First-principles data

HSE predicts that Ca2CrO4 (Pna21) has a sizes of the largest moments within atomic spheres (Cr) of 1.57 μB.
r²SCAN+rVV10 predicts that C16H13NO3 (P-1) has an energy above hull of 181 meV/atom, a cohesive energy of 5.26 eV/atom and a density of 1.51 g/cm³.
r²SCAN+rVV10 predicts that rhombohedral Ag₃ThI₈ (R3̄m) has a nearest neighbours (Ag–I) of 2.88 Å and a nearest neighbours (Th–I) of 3.07 Å.
HSE gives orthorhombic Sn₃SeTe₂ (Pmmn) (on the lattice of Ge3SeTe2) a calculated band gap of 0.00 eV.
r²SCAN+U gives a (011̄2) slab of rhombohedral TiVO₃ (R3̄) (terminated by O over O and TiV, from the bulk band edges) a surface ionization energy of 3.84 eV.
r²SCAN predicts that orthorhombic Zn₂Ti₂SnO₇ (Cmc2₁) has a mean Bader basin volume (Zn) of 10.5 Å³, a mean Bader basin volume (Ti) of 8.4 Å³, a mean Bader basin volume (Sn) of 20.6 Å³ and a mean Bader basin volume (O) of 15.1 Å³.
r²SCAN+rVV10 gives orthorhombic C₇H₁₈N₂ (Cmc2₁) a field gradient Vzz (N) of -8.86 ×10²¹ V/m², a field gradient's asymmetry (N) of 0.31, a quadrupole coupling size (N) of 4.38 MHz and a highest NQR line (N) of 3.62 MHz.
r²SCAN gives monoclinic Ti₃TaFe (C2/m) a bulk modulus of 135 GPa.
r²SCAN+rVV10 predicts that LaOCl on ZrNBr has a binding energy of 11.7 meV/Å², a spacing of 3.38 Å and an interface dipole of -0.00795 eV.
r²SCAN gives orthorhombic Pd₄PtCu₃ (Immm) a formation energy of -0.06 eV/atom.
r²SCAN predicts that a (011) slab of orthorhombic Y₄Hf₄N₉ (Immm) has a work function of 2.82 eV.
r²SCAN and r²SCAN+rVV10 predicts that orthorhombic Cs₂AgTaS₄ (Fddd) has a static dielectric constant of 6.2.